Calculated properties

[r2SCAN+rVV10] BiSr2GeS5 (#36): volume per atom = 24.6 A^3/atom
[PBEsol on HSE06 bands + spin-orbit coupling] GeSiN2O (#8), +1% (001) biaxial strain: 300 K electron mobility averaged over x, y and z = 204.7 cm²/Vs, electron mobility at 300 K averaged over directions in the strained plane = 195.8 cm²/Vs, electron mobility perpendicular to the strained plane at 300 K = 222.6 cm²/Vs
[GGA-PBEsol] ZnNaP (#187) (remark: doubtful): low-frequency dielectric constant = 14.9
[r2SCAN with HSE06 band edges] InLi4AsO6 (#5), molybdenum dopant on an arsenic site (remark: further charges may be stable): unpaired-electron count n_unp at a net charge of +1 = 0.00, unpaired-electron count n_unp at a net charge of 0 = 1, unpaired-electron count n_unp at a net charge of -1 = 2
[r²SCAN] BiInPd2Hf2 (#122): avg. Bader vol. (Hf) = 16.1 Å3, avg. Bader vol. (Pd) = 23.5 Å3, avg. Bader vol. (In) = 23.0 Å3, avg. Bader vol. (Bi) = 28.2 Å3
[GGA-PBEsol] infinite-layer CuCaO2, tungsten dopant on a calcium site, 1 out of 8: energy of substitution = 3.71 eV
[r²SCAN] Sr5O14P3 (#176): net spin moment = 0.00 μB per atom
[r2SCAN+rVV10 and r2SCAN] CsSbS6 (#14): frequency ω of the strongest infrared-active mode = 273 cm⁻¹, integrated intensity of the strongest infrared absorption band = 216 km/mol, sum of IR intensities = 1253 km/mol, highest LO frequency of the IR-active modes = 487 cm⁻¹
[r2SCAN+rVV10 shifted to the HSE06 gap] Ba2SiS4 (#62): photon energy at which the direct absorption coefficient reaches 1 μm⁻¹ = 4.28 eV, calculated offset of the absorption onset above the band gap = 0.20 eV, photon energy at which the direct absorption coefficient reaches 10 μm⁻¹ = 4.57 eV, coefficient of direct absorption for 589 nm light = 0.00 per μm, ideal solar conversion efficiency of a 0.5 micron thick PV cell without phonon-assisted absorption = 0.0 %
[r2SCAN with HSE06 band edges] clinoenstatite-type MgGeO3, nitrogen dopant on an oxygen site, 8f site at (0.14, 0.43, 0.6), most favorable growth conditions for the defect: formation energy in the +3 charge state with the Fermi level at the valence band maximum = 2.01 eV, formation energy in the +2 charge state with the Fermi level at the valence band maximum = 1.70 eV, formation energy in the +1 charge state with the Fermi level at the valence band maximum = 1.65 eV, formation energy in the 0 charge state with the Fermi level at the valence band maximum = 2.57 eV, formation energy in the -1 charge state with the Fermi level at the valence band maximum = 4.80 eV
[GGA-PBEsol] MgCd5S4Te2 (#156): volume per atom = 27.3 A^3/atom
[r2SCAN+rVV10, from the optical spectrum] Bi6LaSr7Br2 (#8): intraband plasma energy ħω_p = 1.58 eV
[HSE] Ga4PAsSb2 (#25), ε_[010] = +0.75%, uniaxial: lowest q = 0 optical phonon frequency ν_opt (minus sign if imaginary) = 60.52 cm⁻¹
[HSE] PdFeTi2Sb2 (#122), pressure: 10 GPa: volume per atom = 16.8 A^3/atom
[r²SCAN] RhLi2Rb3F9 (#164): energy above the ground-state hull = 22 meV per atom, cohesive energy (E_coh) = 3.93 eV per atom, mass density = 4.03 g cm⁻³
[r²SCAN] LaAsO3 (P21/m): energy above the ground-state hull = 0.0 meV per atom, cohesive energy (E_coh) = 5.73 eV per atom, mass density = 6.13 g cm⁻³
[HSE] ZnSrO2 (101) (#62), terminated by Zn over Sr and O, from the bulk band edges: surface ionization potential (IP) = 5.09 eV
[r²SCAN] ScIn2Sn (P4/mmm): unsigned quadrupole coupling constant (QCC) of In = 128 MHz, highest zero-field quadrupole resonance frequency of the In nuclei = 20.7 MHz, principal EFG component Vzz at the Sn site = 20.7 ×10²¹ V/m², Sn quadrupolar asymmetry parameter ηQ = 0.00
[HSE] ZnWO4 (P2/c), C on O's site, site 4g at 0.28 0.39 0.06 (remark: further charges may be stable): E(4+/2+) - E_VBM = 2.45 eV, E_CBM - E(4+/2+) = 1.93 eV, E(2+/0) - E_VBM = 2.79 eV, E_CBM - E(2+/0) = 1.59 eV, E(0/2-) - E_VBM = 3.02 eV, E_CBM - E(0/2-) = 1.36 eV
[r²SCAN] BeZnSn2As4 (I-4), (101) surface, ending in half a plane of Zn over As, from the bulk band edges: surface electron affinity = 4.07 eV
[r²SCAN] Pd8SnGe2 (Immm): absorption cross section per unit volume of a small sphere in water from 400 to 700 nm = 20 μm²/μm³, absorption cross section per unit volume of a small sphere in water from 700 to 1350 nm = 4.4 μm²/μm³
[r²SCAN] CoScAsO (#129): shear modulus = 46 GPa, Young's modulus E = 122 GPa
[r²SCAN] CuZnGaSe3 (Cm): elastic stiffness constant C11 = 124 GPa, elastic stiffness constant C12 = 35.8 GPa, elastic stiffness constant C13 = 43.3 GPa, elastic stiffness constant C22 = 114 GPa, elastic stiffness constant C23 = 50.9 GPa, elastic stiffness constant C33 = 109 GPa
[r²SCAN] Sc5Y10TlK14S30 (#5): calculated electronic band gap = 2.51 eV